| Crystal | Space group | Functional | Remark | Result |
|---|---|---|---|---|
| Sr3Sc4O9 | R3 | r2SCAN meta-GGA | - | maximum longitudinal piezoelectric stress coefficient 3.14 C m⁻²; largest longitudinal piezoelectric modulus d 13.2 pC/N; maximum shear piezoelectric coefficient d 12.0 pC/N; magnitude of the piezoelectric charge constant under hydrostatic pressure 8.7 pC/N; largest longitudinal open-circuit electric field per unit uniaxial stress 23.3 mV m/N; maximum thickness-mode electromechanical coupling coefficient k_t² 6.8 % |
| CsSCN | Pnma | r²SCAN+rVV10 | - | √⟨u²⟩ per Cartesian component for Cs at 0 K 0.053 Å; √⟨u²⟩ per Cartesian component for C at 0 K 0.072 Å; √⟨u²⟩ per Cartesian component for N at 0 K 0.084 Å; √⟨u²⟩ per Cartesian component for S at 0 K 0.075 Å |
| AgCuAl6 | P4/mmm | MACE-MPA-0 (machine-learned potential) | - | lowest zone-centre optic mode frequency (negative when imaginary) 77.56 cm⁻¹ |
| HfPtPdZn | I-4m2 | r2SCAN meta-GGA | - | lowest zone-centre optic mode frequency (negative when imaginary) 106.4 cm⁻¹ |
| Ta0.7Hf0.17Ti0.13O2.35 glass | - | r²SCAN+rVV10 | a learned potential made the glass | electronic dielectric constant εel 4.30; static permittivity εs 19.3 |
| I41/amd Sn(101) on Fm-3m Rb2Te(111) | - | r²SCAN+rVV10 | this method failed a lab check: work of separation | W_sep 0.348 J m-2 |
| Zn3MnSe4 | P-43m | r²SCAN shifted to the HSE06 gap | - | optical absorption coefficient for vertical transitions at a wavelength of 589 nm 0.00 per μm; limiting efficiency of a 0.5-micrometre-thick solar cell based on the direct absorption spectrum 12.8 % |
| Ba4As2IBr | P2/m | r²SCAN+rVV10 | - | conduction-band effective mass 0.47 m0 |